Calculated properties

Al2Mg2Tm3 [Cmmm, No. 65] by r2SCAN -> smallest aluminum–aluminum separation d_min 2.61 angstrom, minimum Mg–Al interatomic distance 2.97 angstrom, minimum Tm–Al interatomic distance 3.04 angstrom, minimum Tm–Mg interatomic distance 3.32 angstrom